Computed values

1. InAu [P6_3/mmc, #194]: DFT (PBEsol) density of states within about 0.2 eV of the Fermi level 0.428 states/eV per atom, mean Fermi velocity 9.949 10⁵ m/s
2. AlCo2Si2(10-10) surface [P-3m1, #164], 10.1 Å film: DFT (LDA) density of states within about 0.2 eV of the Fermi level 0.511 states/eV per atom
3. Sn2Co [I4/mcm, #140]: DFT (PBEsol) density of states within about 0.2 eV of the Fermi level 0.491 states/eV per atom
4. In2AgSc3(10-10) surface [P-3m1, #164], 8.5 Å film: HSEsol density of states within about 0.2 eV of the Fermi level 0.615 states/eV per atom
5. Ir3Si2Al [P4/mmm, #123]: AM05 density of states within about 0.2 eV of the Fermi level 0.250 states/eV per atom
6. Fe2Co3Ni4 [C2/m], (001) surface, 10.5 Å film: HISS (remark: doubtful: the run may have ended in a false, metastable or unconverged electronic or spin state) density of states within about 0.2 eV of the Fermi level 0.213 states/eV per atom, spin polarisation near the Fermi level 22.37 %, largest spin moment on one atom 3.322 μB
7. HgNaRb2F6 [Fm-3m, #225], on the lattice of Rb2NaZnF6: r2SCAN+SOC (remark: doubtful: the average over energy may be far from the value at the Fermi level itself, and can even change the other way) density of states within about 0.2 eV of the Fermi level 0.825 states/eV per atom
8. Cu2Ba2PSbF2 [P4mm, #99], on the lattice of Ba2Cu2AsSbF2: vdW-DF-cx density of states within about 0.2 eV of the Fermi level 0.352 states/eV per atom
9. Mo4NiNb [Cmmm, #65]: WC density of states within about 0.2 eV of the Fermi level 1.168 states/eV per atom
10. SnCuY [P6_3mc, #186], on the lattice of YAuSn: SCAN+rVV10 density of states within about 0.2 eV of the Fermi level 0.138 states/eV per atom
11. MgLa3Ru [Pm-3m], on the lattice of MgLa3Fe: rSCAN density of states within about 0.2 eV of the Fermi level 0.947 states/eV per atom
12. Al4Cu2Ag [I4/mmm, #139]: MS1 density of states within about 0.2 eV of the Fermi level 0.299 states/eV per atom